DFT results

| Crystal | Symmetry | Case | Functional | Result |
|---|---|---|---|---|
| IrCo2Ni2Al5 | P4mm | (110) surface, 6.1 Å film | PBEsol+DMFT | electronic specific-heat coefficient γ 23.86 mJ/(mol K²) |
| Rh2CuGa | Fm-3m | - | DFT-PBEsol | lowest zone-center optical phonon frequency (negative if imaginary) 173.9 cm-1; average linear thermal expansion coefficient at room temperature 9.827 ×10⁻⁶ K⁻¹; Grüneisen parameter at room temperature 2.111; constant-pressure heat capacity at room temperature 97.84 J/(mol K); S at 298.15 K 129.24 J/(mol K) |
| ordered In0.25Al0.75As | No. 215 | - | DFT-r2SCAN | CV at 50 K 11.8 J/(mol K); CV at 100 K 25.6 J/(mol K); CV at 200 K 40.0 J/(mol K); CV at 298 K 44.8 J/(mol K); CV at 600 K 48.6 J/(mol K); CV at 1000 K 49.4 J/(mol K) |
| B2Hf2O7 | No. 62 | - | a learned potential, harmonic, on a structure that the potential relaxed and DFT didn't | upper-to-lower edge frequency ratio of the lowest phonon band gap (machine-learning potential, 1 if no gap) 1.05; zero-point energy from a machine-learned potential 98.7 meV atom⁻¹; vibrational contribution to the entropy at T = 298 K (ML potential) 147 J/(mol K) |